r2SCAN+rVV10 gives NaCuTe2 (space group P4/nmm) a magnetic moment of 0.00 μB per formula unit.
r2SCAN meta-GGA gives CsNa4Li (space group I4/mcm) a magnetic moment of 0.00 μB per formula unit.
DFT (PBE) gives Mo3Mn3B8 (space group Pmm2) (remark: other calculations of this phase find no net moment) a magnetic moment of 5.40 μB per formula unit.
r2SCAN meta-GGA predicts that AgIn (space group R-3m) has a magnetic moment of 0.00 μB per formula unit.
PBE+U predicts that Li3V2FeO6 (space group P-1) has a magnetic moment of 0.00 μB per formula unit.
r2SCAN+rVV10 predicts that Mg4Rh2ZnSn (space group P4/mmm) has a magnetic moment of 0.00 μB per formula unit.
PBEsol+SOC predicts that Co2In (space group C2/m) (remark: another spin order may be lower) has a magnetic moment of 2.80 μB per formula unit.
r2SCAN meta-GGA predicts that YOs2 (space group Fd-3m) has a magnetic moment of 0.00 μB per formula unit.
r2SCAN meta-GGA gives Mg17Zn9MoO27 (space group R3m) (remark: the magnetic order is undecided) a magnetic moment of 2.23 μB per formula unit.
r2SCAN+rVV10 gives Ti3InBi (space group I4/mmm) a magnetic moment of 0.00 μB per formula unit.
DFT (PBE) gives FeCo3Ni2 (space group Pmm2) a magnetic moment of 8.78 μB per formula unit.
r2SCAN meta-GGA gives CaTiOF4 (space group Cc) a magnetic moment of 0.00 μB per formula unit.
HSE06 hybrid DFT predicts that rubidium iodate (RbIO3) (space group R3m) has a magnetic moment of 0.00 μB per formula unit.
r2SCAN meta-GGA predicts that CaSnN2 (space group I-42d) has a magnetic moment of 0.00 μB per formula unit.
r2SCAN meta-GGA gives Ba2CuWO6 (space group I4/mmm) a magnetic moment of 0.00 μB per formula unit.
r2SCAN+rVV10 predicts that Bi2Mg6Al3SbTe6 (space group P31m) has a magnetic moment of 0.00 μB per formula unit.